When Ta2Be3Al (P63/mmc) is calculated with r2SCAN meta-GGA, the magnetic moment is 0.00 μB/formula unit.